formula, symmetry, case, functional, remark, result
In2IrCa8, C2/m, -, r2SCAN, "metallic, and in good metals electrons carry most of the heat", B/G ratio 1.98; longitudinal sound velocity 3.73 km/s; shear-wave speed cs 2.05 km/s; mean sound velocity vm 2.29 km/s; Debye characteristic temperature 216 K; minimum phonon thermal conductivity 0.44 W/(m·K)
Cu3Sn2Pb, R32, on the lattice of Ir3Sn2Pb, r2SCAN, doubtful, mean density of states in a window of roughly ±0.4 eV centred on EF 0.353 states/eV per atom
MgGeP2, I-42d, Al on Mg's site, r²SCAN with HSE06 band edges, further charges may be stable, number of unpaired electrons (q = +1) 0.00; number of unpaired electrons (q = 0) 1
Y3Zn2Al7, R-3m, -, r2SCAN, -, σ_abs/V for a small spherical nanoparticle in water at λ = 400–700 nm 11 μm²/μm³; σ_abs/V for a small spherical nanoparticle in water at λ = 700–1350 nm 3.2 μm²/μm³